Computed values

intermetallic MnPd8 (space group I4/mmm, No. 139), AFM, alternating (110) planes; HSE12s; density of states within about 0.4 eV of the Fermi level: 0.542 states/eV per atom; largest spin moment on one atom: 4.529 μB
HfW2MoSi7As (space group Amm2), middle pair; r2SCAN-L; density of states within about 0.4 eV of the Fermi level: 0.270 states/eV per atom
intermetallic LaSnBi2 (space group C2/m, No. 12); LDA; density of states within about 0.4 eV of the Fermi level: 0.579 states/eV per atom
LiPdH (lithium palladium hydride) (space group P4/mmm, No. 123); r²SCAN; density of states within about 0.4 eV of the Fermi level: 0.133 states/eV per atom
ordered In0.25Al0.75As (space group Cmmm, No. 65); HSE06; density of states within about 0.4 eV of the Fermi level: 0.335 states/eV per atom
Mo3VSe3Te5 (space group P3m1); rev-vdW-DF2; density of states within about 0.4 eV of the Fermi level: 0.210 states/eV per atom; spin polarisation near the Fermi level: -17.91 %; largest spin moment on one atom: 0.820 μB
intermetallic WPd6Zn (space group P4/mmm, No. 123), neutral point defect Pd_W, simulation box of 32 atoms; HSEsol; density of states within about 0.4 eV of the Fermi level: 0.407 states/eV per atom
intermetallic Ta6W5Nb (space group Immm, No. 71), (001) in-plane biaxial strain of -1.5%; PBEsol; density of states within about 0.4 eV of the Fermi level: 0.813 states/eV per atom; mean in-plane stress, positive in tension: -5.263 GPa
intermetallic RuCo (space group P3m1, No. 156), point defect Mn_Co (site 1 of 5), Mn doping level: 20%; r²SCAN (remark: doubtful); density of states within about 0.4 eV of the Fermi level: 0.961 states/eV per atom; spin polarisation near the Fermi level: -14.11 %; net spin moment of the cell: 9.763 μB; largest spin moment on one atom: 3.443 μB
intermetallic ScHfRhCo (space group F-43m, No. 216); PBEsol; density of states within about 0.4 eV of the Fermi level: 0.726 states/eV per atom; spin polarisation near the Fermi level: 4.58 %; largest spin moment on one atom: 0.564 μB
intermetallic ZrPd6Ga (space group Amm2, No. 38); PBEsol; density of states within about 0.4 eV of the Fermi level: 0.491 states/eV per atom
intermetallic Mg3Au12In (space group P4/mmm, No. 123), point defect Ga_Au (site 4 of 5), 1/24 substitution; optB88-vdW; density of states within about 0.4 eV of the Fermi level: 0.320 states/eV per atom
Sr2Pt3ZnGe4 (strontium platinum zinc germanide) (space group P-4m2, No. 115); optPBE-vdW; density of states within about 0.4 eV of the Fermi level: 0.432 states/eV per atom
Zn3GaO4 (zinc gallium oxide) (space group I-42m, No. 121); r²SCAN; density of states within about 0.4 eV of the Fermi level: 0.100 states/eV per atom
TiNbC (titanium niobium carbide) (space group I41md, No. 109), at the lattice parameters of TiVC; HSE06; density of states within about 0.4 eV of the Fermi level: 0.434 states/eV per atom
Nb6CN5 (space group P-6m2, No. 187), point defect Bi_Nb (site 1 of 3), 1/24 substitution; r²SCAN; density of states within about 0.4 eV of the Fermi level: 0.276 states/eV per atom
ScCrO4 (scandium chromium oxide) (space group Cmcm, No. 63), vanadium on the Cr site, 1/6 substitution; HSE06; density of states within about 0.4 eV of the Fermi level: 0.000 states/eV per atom; net spin moment of the cell: 5 μB; largest spin moment on one atom: 0.843 μB
intermetallic HfPdFeGa (space group I-4m2, No. 119); AM05; density of states within about 0.4 eV of the Fermi level: 0.642 states/eV per atom; largest spin moment on one atom: 1.369 μB
intermetallic Y2PtZn5 (space group P21/m, No. 11), point defect Ni_Zn (9-fold site), 1/20 substitution; PBEsol; density of states within about 0.4 eV of the Fermi level: 0.507 states/eV per atom
intermetallic Lu3Au5 (space group P-62m, No. 189); optB88-vdW; density of states within about 0.4 eV of the Fermi level: 0.522 states/eV per atom
intermetallic Y2PdGa7 (space group C222, No. 21), point defect Hf_Y, 1/6 substitution; PBEsol (remark: doubtful: it relaxed to a cell whose proportions differ from the given one's by over 8%); density of states within about 0.4 eV of the Fermi level: 0.347 states/eV per atom
intermetallic La4AuZn2Al (space group C2/m, No. 12); r²SCAN; density of states within about 0.4 eV of the Fermi level: 0.824 states/eV per atom
BaSrCaFeO6 (space group I-4m2, No. 119); PBEsol; density of states within about 0.4 eV of the Fermi level: 0.490 states/eV per atom; spin polarisation near the Fermi level: -41.55 %; largest spin moment on one atom: 2.205 μB
intermetallic Ta2RhAl3 (space group P63/mmc, No. 194), point defect Nb_Ta, 1/12 substitution; r2SCAN+SOC; density of states within about 0.4 eV of the Fermi level: 0.553 states/eV per atom
NbMoS3Se (space group Cm, No. 8), point defect Bi_Se (next to 3 Mo), 1/6 substitution; r2SCAN+D3(BJ); density of states within about 0.4 eV of the Fermi level: 0.369 states/eV per atom; spin polarisation near the Fermi level: -1.41 %; largest spin moment on one atom: 0.268 μB
Mo2Ge3 (molybdenum germanide) (space group C2/m, No. 12), neutral point defect Mo_i, simulation box of 30 atoms; LDA; density of states within about 0.4 eV of the Fermi level: 0.510 states/eV per atom
Cu4Co4Pt2MnNi (space group I4/mmm); SOGGA11; density of states within about 0.4 eV of the Fermi level: 1.062 states/eV per atom; spin polarisation near the Fermi level: -61.47 %; largest spin moment on one atom: 3.606 μB
intermetallic WNi3 (space group Pmmn, No. 59); TM; density of states within about 0.4 eV of the Fermi level: 0.686 states/eV per atom
intermetallic LaCu6In6 (space group C2/m, No. 12), point defect Au_Cu (site 1 of 2), 1/12 substitution; r²SCAN; density of states within about 0.4 eV of the Fermi level: 0.256 states/eV per atom
Sc3Co6In2Ga (space group C2/m); BEEF-vdW; density of states within about 0.4 eV of the Fermi level: 0.545 states/eV per atom
CsUZrTe5 (cesium uranium zirconium telluride) (space group Pmma, No. 51); HSE06; density of states within about 0.4 eV of the Fermi level: 0.234 states/eV per atom; spin polarisation near the Fermi level: 9.54 %; largest spin moment on one atom: 1.997 μB
BaSrCuO2Se (space group I4/mmm, No. 139), (001) in-plane biaxial strain of +0.5%; PBEsol; density of states within about 0.4 eV of the Fermi level: 0.358 states/eV per atom; energy relative to the unstrained cell: 0.632 meV/atom; mean in-plane stress, positive in tension: 1.005 GPa